compound, symmetry, system, method, distance from tin to the furthest atom in its first coordination sphere [Å], lattice strain Δd/d_0 of the (001) planes [%]
SnPbGe4S2Te4, Cm, (001)-plane biaxial strain: +3%, DFT-HSE06, 2.727, -2.516